Simulation summary

Within r²SCAN+U with independent particles and HSE06's gap, at 589 nm, CsFeO2 (space group Fd-3m) (gap: HSE06, wavelength: 589, thickness: 500) is found to have a n at 589 nm of 1.92 and a 589 nm birefringence of 0.000.